Ni2Te3O7(SeO3) (Pnma)
functional: r2SCAN+U
energy above hull: 0.0 meV/atom
density: 5.45 g/cm³
formation energy with spin-orbit coupling: -1.155 eV/atom

orthorhombic Ba2MnZrSe5 (Cmc21, No. 36)
functional: r2SCAN+rVV10
energy above hull: 27 meV/atom
cohesive energy: 4.86 eV/atom
density: 5.36 g/cm³

orthorhombic BaY2Te4 (Pnma, No. 62)
functional: r2SCAN+rVV10
energy above hull: 0.0 meV/atom
cohesive energy: 4.84 eV/atom
density: 5.54 g/cm³
formation energy with spin-orbit coupling: -1.841 eV/atom

monoclinic Ba2MgBr6 (P21/c, No. 14)
functional: r2SCAN+rVV10
energy above hull: 7 meV/atom
cohesive energy: 3.95 eV/atom
density: 4.49 g/cm³

monoclinic MoSi2O6 (C2/c, No. 15)
functional: r2SCAN+U
energy above hull: 85 meV/atom
density: 3.73 g/cm³

triclinic potassium tricyanomethide (KC4N3) (P-1, No. 2)
functional: r²SCAN
energy above hull: 278 meV/atom
cohesive energy: 5.62 eV/atom
density: 1.50 g/cm³

Tm2(C2O4)3·6H2O (P-1)
functional: r2SCAN+rVV10
remark: 4f levels left out
energy above hull: 21 meV/atom
density: 3.32 g/cm³

trigonal MgInPuCl6 (P-31c, No. 163)
functional: r2SCAN+U
energy above hull: 38 meV/atom
density: 3.55 g/cm³

monoclinic NaBaBO3 (C2/m, No. 12)
functional: r²SCAN
energy above hull: 0.0 meV/atom
cohesive energy: 5.71 eV/atom
density: 4.50 g/cm³

cubic Ba2PtHfO6 (Fm-3m, No. 225)
functional: r²SCAN
energy above hull: 0.0 meV/atom
cohesive energy: 6.01 eV/atom
density: 9.01 g/cm³
formation energy with spin-orbit coupling: -2.710 eV/atom

trigonal TlCeVCl6 (P-31c, No. 163)
functional: r2SCAN+U+rVV10
energy above hull: 75 meV/atom
density: 3.71 g/cm³

monoclinic Cs2ZnO2 (P21/c, No. 14)
functional: r²SCAN
energy above hull: 0.0 meV/atom
cohesive energy: 3.14 eV/atom
density: 5.07 g/cm³

Rb4Pa3PuS12 (Im-3m)
functional: r2SCAN+rVV10
energy above hull: 56 meV/atom
cohesive energy: 4.93 eV/atom
density: 4.87 g/cm³
formation energy with spin-orbit coupling: -1.723 eV/atom

rhombohedral RbLaBe2F8 (R-3, No. 148)
functional: r²SCAN
energy above hull: 69 meV/atom
cohesive energy: 5.33 eV/atom
density: 3.77 g/cm³

triclinic C36H34CoN2O6 (P-1, No. 2)
functional: r2SCAN+rVV10
energy above hull: 167 meV/atom
cohesive energy: 5.10 eV/atom
density: 1.45 g/cm³

tetragonal NaCeCu2F8 (I422, No. 97)
functional: r2SCAN+U
energy above hull: 5 meV/atom
density: 4.68 g/cm³

tetragonal Ba2PuS6 (P42/nmc, No. 137)
functional: r2SCAN+rVV10
energy above hull: 0.0 meV/atom
cohesive energy: 4.74 eV/atom
density: 5.11 g/cm³
formation energy with spin-orbit coupling: -1.781 eV/atom

monoclinic RbCO2N4 (C2/c, No. 15)
functional: r²SCAN
energy above hull: 682 meV/atom
cohesive energy: 4.32 eV/atom
density: 2.71 g/cm³

orthorhombic K2AgBaBr5 (Cmc21, No. 36)
functional: r2SCAN+rVV10
energy above hull: 50 meV/atom
cohesive energy: 3.41 eV/atom
density: 4.00 g/cm³

SrPtO3 (Cmcm)
functional: r²SCAN
energy above hull: 0.0 meV/atom
cohesive energy: 4.92 eV/atom
density: 8.82 g/cm³
formation energy with spin-orbit coupling: -1.740 eV/atom

Tl3Mn2PaTe6 (C2/m)
functional: r2SCAN+rVV10
energy above hull: 0.0 meV/atom
cohesive energy: 3.60 eV/atom
density: 7.57 g/cm³
formation energy with spin-orbit coupling: -0.588 eV/atom

monoclinic Pb2MnSnCl8 (P2/m, No. 10)
functional: r2SCAN+U+rVV10
energy above hull: 70 meV/atom
density: 4.21 g/cm³
formation energy with spin-orbit coupling: -1.264 eV/atom

CaGeWO6 (P-31c)
functional: r²SCAN
energy above hull: 92 meV/atom
cohesive energy: 5.87 eV/atom
density: 5.86 g/cm³
formation energy with spin-orbit coupling: -2.425 eV/atom

monoclinic K2Y2USe6 (C2/m, No. 12)
functional: r2SCAN+rVV10
energy above hull: 11 meV/atom
cohesive energy: 4.88 eV/atom
density: 4.69 g/cm³
formation energy with spin-orbit coupling: -1.901 eV/atom

cubic Rb4TlZn3F12 (Im-3m, No. 229)
functional: r²SCAN
energy above hull: 56 meV/atom
cohesive energy: 3.67 eV/atom
density: 5.24 g/cm³
formation energy with spin-orbit coupling: -2.657 eV/atom

colquiriite-type LiCaGaF6
functional: r²SCAN
energy above hull: 0.0 meV/atom
cohesive energy: 4.75 eV/atom
density: 3.53 g/cm³

monoclinic Sr4Ti5Si4O22 (C2/m, No. 12)
functional: r²SCAN
energy above hull: 0.0 meV/atom
cohesive energy: 6.51 eV/atom
density: 4.11 g/cm³

rosickyite (elemental sulfur)
functional: r2SCAN+rVV10
energy above hull: 4 meV/atom
cohesive energy: 3.07 eV/atom
density: 2.09 g/cm³
experiment: density = 2.05 g/cm³ (gamma, monoclinic, given as specific gravity); S (Fddd): cohesive energy = 277 kJ/mol

orthorhombic FeAmO3 (Pnma, No. 62)
functional: r2SCAN+U
energy above hull: 16 meV/atom
density: 9.75 g/cm³
formation energy with spin-orbit coupling: -2.573 eV/atom

monoclinic Tl3Er2TmTe6 (C2/m, No. 12)
functional: r2SCAN+rVV10
remark: 4f levels left out
energy above hull: 0.0 meV/atom
density: 7.80 g/cm³
formation energy with spin-orbit coupling: -1.176 eV/atom

Fr2CrCl5·4H2O (C2/c)
functional: r2SCAN+U
energy above hull: 0.0 meV/atom
density: 3.30 g/cm³
formation energy with spin-orbit coupling: -1.426 eV/atom

rhombohedral MnPt3Se8 (R-3m, No. 166)
functional: r2SCAN+rVV10
energy above hull: 28 meV/atom
cohesive energy: 4.10 eV/atom
density: 7.83 g/cm³
formation energy with spin-orbit coupling: -0.469 eV/atom